Calculated properties

crystal & space group & method & result \\
\hline
PtNiSi2 & Pmn21 & SevenNet-l3i5 (machine-learned potential) & cell volume (Z = 2) 110.3 Å³ \\
CuHg2TlSe4 & Cm & r2SCAN & volume of the conventional unit cell (16 atoms) 441.4 Å³ \\
CaGaN & P4/nmm & HSE06 & cell volume V 96.00 Å³; number of atoms in the cell 6 \\
Gd2Ir2O7 & Fd-3m & r2SCAN & cell volume 1076 Å³; number of atoms in the cell 88; volume per atom 12.23 Å³ \\
Ti3Pd5 & P4/mmm & SevenNet-l3i5 (machine-learned potential) & unit-cell volume 125.9 Å³; number of atoms in the cell 8 \\
Pb2ZrSnO6 & P4mm & SevenNet-0 (machine-learned potential) & cell volume (Z = 1) 147.1 Å³ \\
W3TeS5 & Cmc21 & r2SCAN+rVV10 & cell volume V 711.0 Å³; number of atoms in the cell 36 \\
K2Na2P2S6 & C2/m & r2SCAN+rVV10 & volume of the unit cell 601.4 Å³; number of formula units Z 2; volume per atom 25.06 Å³ \\